When YSc4Ni5 (P4/mmm) is calculated with DFT-r2SCAN (remark: metallic, and in good metals electrons carry most of the heat), the ratio of bulk modulus to shear modulus is 2.35, the speed of sound (longitudinal) is 5.49 km/s, the S-wave velocity V$_S$ is 2.86 km/s, the average sound velocity is 3.20 km/s, the Debye temperature T$_D$ is 376 K and the minimal lattice thermal conductivity (k$_{min}$) is 0.97 W/m·K.
When NH$_4$VO$_3$ (Pbcm) is calculated with r2SCAN+rVV10, the effective hole mass parallel to a is 1.9 mₑ, the b-axis hole effective mass is 4.2 mₑ and the m$_h$* along c is 19 mₑ.
When V$_{O}$ migration in β-Ga$_2$O$_3$ (q = +2) is calculated with DFT-HSE06 (remark: not checked against measurements), the migration barrier for a second-nearest-neighbor hop of 2.65 Å is 1.66 eV.
We ran DFT-r2SCAN on SrYZn$_{10}$ (Pmmm) and found that its real part of the dielectric function at 633 nm is -1.6 and its optical dielectric constant (imaginary part, 633 nm) is 26.
When RaLa2MnS5 (I4/mcm) is calculated with r2SCAN+rVV10, the calculated bandgap is 1.6 eV.
We ran r2SCAN+U+rVV10 on Tl3In3CrCl8 (C2/m) and found that its 3d-projected electron count per Cr site in the occupied bands is 4.6, its DOS-weighted average of E − E$_{VBM}$ over occupied Cr 3d states is -1.78 eV, its 3p-projected electron count per Cl site in the occupied bands is 5.5 and its DOS-weighted average of E − E$_{VBM}$ over occupied Cl 3p states is -3.41 eV.
We ran DFT-HSE06 on CaAu4Sn (F-43m) and found that its calculated E$_g$ (with SOC) is 0.00 eV.
We ran PET-OMat-S (machine-learned potential) on ordered In$_{0.4}$Ga$_{0.2}$Al$_{0.4}$Sb (R3m) and found that its compression modulus is 42 GPa.
When TlAcBi2O6 (R3) is calculated with DFT-r2SCAN, the basal-plane hole effective mass is 4.4 mₑ and the m$_h$* along c is 21 mₑ.
When Ag2HfCl6 (P-31m) is calculated with r2SCAN+rVV10, the calculated E$_g$ (1L) is 2.99 eV, the calculated monolayer direct band gap is 3.14 eV and the calculated E$_g$ (monolayer, with SOC) is 2.94 eV.
When Ge3SeS2 (P21/m) (at 300 K) is calculated with r2SCAN+rVV10, the v$_{median}$ of heat carriers along the axis of smallest κ is 1.5 km/s and the median heat-carrier lifetime in the least thermally conductive direction is 15 ps.
When PdPtZn (Cmcm) is calculated with DFT-r2SCAN, the abs(C$_Q$) for Zn is 4.74 MHz and the frequency of the uppermost Zn NQR line is 1.42 MHz.
We ran PBEsol+DMFT at 600 K with a fixed double counting, paramagnetic on Nb$_2$Fe (P4/mmm) (double counting: fixed, bands: pbesol, kelvin: 600) and found that its energy gap from paramagnetic DMFT is 0.0 eV, its correlation-induced mass enhancement calculated with DMFT is 1.79, its DMFT electronic specific heat coefficient per formula unit is 16.8 mJ/(mol K²), its largest long-time local moment (z component, paramagnetic DMFT) is 0.89 Bohr magnetons and its largest equal-time local moment ⟨m_z²⟩^(1/2) from dynamical mean-field theory (DMFT) is 1.96 Bohr magnetons.
When Co$_4$AlSi$_3$Ge$_4$ (I$\bar{4}$2m) is calculated with vdW-DF3-opt2, the cell volume per atom is 14 Å^3/atom.
We ran DFT-PBEsol on ordered Ba$_{0.5}$Sr$_{0.5}$FeCoP$_2$ (C222) ((2+2) SL) and found that its cell volume per atom is 17 Å^3/atom.
We ran DFT-HSE06 on ordered CdGeAs$_{1.5}$P$_{0.5}$ (C2) and found that its calculated min. direct gap is 0.82 eV.
When CaNiSn$_4$ (Cmcm) is calculated with DFT-r2SCAN, the worst-axis resistivity scaling figure of merit ρ$_0$ × λ is 43.7 ×10⁻¹⁶ Ω m².
When CsErCdTe$_3$ (Cmcm) is calculated with r2SCAN+rVV10 shifted to the HSE06 gap (remark: 4f levels left out), the calculated absorption onset energy minus bandgap is 0.16 eV, the direct absorption onset at α = 10 μm⁻¹ is 3.00 eV, the 589 nm absorption coefficient due to k-conserving transitions is 0.00 per μm and the limiting efficiency of a 0.5-micrometre-thick solar cell based on the direct absorption spectrum is 13.2 %.
We ran DFT-r2SCAN on Pd4Pt3Cu (C2/m) and found that its V$_{zz}$ at the Cu nucleus is 0.49 ×10²¹ V/m², its Cu quadrupolar asymmetry parameter η$_Q$ is 0.53, its abs(C$_Q$) for Cu is 2.59 MHz and its frequency of the uppermost Cu NQR line is 1.35 MHz.
We ran r2SCAN shifted to the HSE06 gap on Ca2GeO4 (Pnma) and found that its direct absorption onset at α = 1 μm⁻¹ is 5.61 eV, its calculated absorption onset energy minus bandgap is 0.14 eV, its direct absorption onset at α = 10 μm⁻¹ is 6.36 eV, its 589 nm absorption coefficient due to k-conserving transitions is 0.00 per μm and its limiting efficiency of a 0.5-micrometre-thick solar cell based on the direct absorption spectrum is 0.0 %.
We ran DFT-PBEsol on InGa$_5$Sb$_3$As$_3$ (Pmm2) and found that its cell volume per atom is 26 Å^3/atom.
When tetragonal InGaSb$_2$(100) [zincblende (110)] deposited on TiO$_2$(110) [P4$_2$/mnm] is calculated with r2SCAN+rVV10, the work of separation W$_{sep}$ is 0.722 J m⁻², the shortest nearest-neighbour distance across the interface is 2.26 Å and the interfacial dipole shift is -0.435 eV.
When ordered FeSi$_4$As$_{1.5}$P$_{2.5}$ (P1) (ordering with P1 symmetry, 42% of pairs unlike) is calculated with HSEsol (remark: doubtful: it includes the strain energy of another functional's geometry), the configurational energy relative to the ordered P1 structure containing 58% unlike pairs is -0.091 meV/atom.
When ordered Hf$_{0.25}$Zr$_{0.75}$O$_2$ (P1) is calculated with DFT-r2SCAN, the V$_{zz}$ at the Hf nucleus is 10.1 ×10²¹ V/m², the Hf quadrupolar asymmetry parameter η$_Q$ is 0.90, the abs(C$_Q$) for Hf is 821 MHz and the frequency of the uppermost Hf NQR line is 161 MHz.